At the r2SCAN level, Co4SnS8 (F-43m) shows a bulk modulus of 82 GPa.
According to r2SCAN, AgTeO4 (Cccm) has a bulk modulus of 84 GPa.
At the r2SCAN level, Ti5CrN6 (C2/m) (remark: not the ground state; doubtful) shows a bulk modulus of 289 GPa.
According to r2SCAN, SrAg3Ge (P4/nmm) has a bulk modulus of 63 GPa.
At the MACE-MPA-0 (machine-learned potential) level, Pt6InGe (I-42m) shows a bulk modulus of 194 GPa.
At the r2SCAN level, Nb2Fe3Co (P6_3/mmc) shows a bulk modulus of 159 GPa.
At the r2SCAN level, Th2Ta2O9 (C222_1) shows a bulk modulus of 194 GPa.
At the SevenNet-l3i5 (machine-learned potential) level, RbMgCsF4 (I4mm) shows a bulk modulus of 30 GPa.
According to r²SCAN+rVV10, h-BN has a bulk modulus of 145 GPa. When BN (P63/mmc) is measured, the bulk modulus is 36.5 GPa (hexagonal (graphite-like), 300 K).
According to r2SCAN, Pd3Te2 (Cmcm) has a bulk modulus of 115 GPa.
At the B3LYP level, Zn3Si2GeP6 (C2) shows a bulk modulus of 80 GPa.
According to r2SCAN, Mo6GeSi (Pm-3) has a bulk modulus of 259 GPa.
According to r2SCAN, LaGa2Al2 (I4/mmm) has a bulk modulus of 78 GPa.
According to r²SCAN+rVV10, Ta2NiTe6 (C2/m) has a bulk modulus of 32 GPa.
According to r2SCAN, Mo2Fe3Si (P4332) has a bulk modulus of 224 GPa.
According to r2SCAN, LaNi2B2 (C2/c) has a bulk modulus of 153 GPa.